{"compound": "Hf4ZnP", "space_group": "I422", "method": "r2SCAN", "remark": "metallic, and in good metals electrons carry most of the heat", "electronic thermal conductivity at room temperature from the Wiedemann–Franz law (PBEsol) [W/(m K)]": 14, "Pugh's ratio B/G": 1.67, "longitudinal speed of sound [km/s]": 4.51, "transverse elastic wave velocity vt [km/s]": 2.60, "average sound velocity [km/s]": 2.89, "Debye characteristic temperature [K]": 326, "κph,min [W/(m K)]": 0.77}